CoMnY2O6 [P-6m2, #187] / MACE-MPA-0 (machine-learned potential) (remark: not the ground state) / unit cell volume (Z = 1): 129.0 Å³
Ca3TaTi2O9 [P-3m1] / r2SCAN / unit cell volume (15 atoms): 179.5 Å³
NbHfSr2O6 [P4/mmm, #123] / PBE / unit cell volume: 138.3 Å³ / number of formula units Z: 1 / volume per atom: 13.83 Å³
Sr2ScBiO6 [R-3] / PBEsol / unit cell volume (hexagonal axes, 30 atoms): 411.0 Å³ / volume per atom: 13.70 Å³
CsClF6 [R-3, #148] / LDA / unit cell volume (hexagonal axes): 363.0 Å³ / number of atoms in the cell: 24
La2AuCuGe2 [P3m1] / r2SCAN / unit cell volume (Z = 1): 138.4 Å³
B19′ CuZr / r2SCAN / unit cell volume: 69.72 Å³ / number of atoms in the cell: 4
B3AsO6 [C2] / PBE / unit cell volume (Z = 4): 1474 Å³